DFT results

When WIr3O8 [Immm] is calculated with PBEsol+SOC, the magnetic moment per formula unit is 0.00 μB.
We ran HSE06 on BaSrHg2O4 [R-3m] and found that its magnetic moment is 0.00 μB/formula unit.